r2SCAN+U and HSE06 run on SrCa3V4O12 (Pm) (remark: signs depend on the cell's orientation) finished: piezoelectric constant e11 = 0.52 C m⁻², piezoelectric constant e12 = 0.38 C m⁻², piezoelectric constant e13 = 0.12 C m⁻², piezoelectric constant e15 = 1.36 C m⁻², piezoelectric constant e24 = 0.05 C m⁻², piezoelectric constant e26 = 0.03 C m⁻²
r2SCAN and HSE06 run on BaPtIrO6 (P312) (remark: signs depend on the cell's orientation) finished: piezoelectric constant e14 = -0.10 C m⁻², piezoelectric constant e22 = -0.17 C m⁻²
DFT-r2SCAN run on BaSc2F8 (C2) (remark: signs depend on the cell's orientation) finished: piezoelectric constant e34 = -0.18 C m⁻², piezoelectric constant e36 = -0.24 C m⁻²
DFT-r2SCAN run on Pb4Zr3TiO12 (PZT 75/25) (Cm) (remark: signs depend on the cell's orientation) finished: piezoelectric constant e31 = 2.03 C m⁻², piezoelectric constant e32 = 0.05 C m⁻², piezoelectric constant e33 = -4.69 C m⁻², piezoelectric constant e35 = 0.72 C m⁻²